Computed values

compound & space group & system & method & mean distance from Rb to its 8 nearest neighbours [Å] \\
\hline
RbKH$_2$S$_2$O$_6$ & P$\bar{1}$ & m/n superlattice, m = 2, n = 2 & HSE06 hybrid DFT & 3.037 \\